Computed values

DFT-r2SCAN run on Sr2YbIrO6 (space group P21/c) finished: net moment = 3.0 μB/formula unit
DFT-r2SCAN run on OsBe2 (space group I4/mmm) finished: net moment = 0.00 μB/formula unit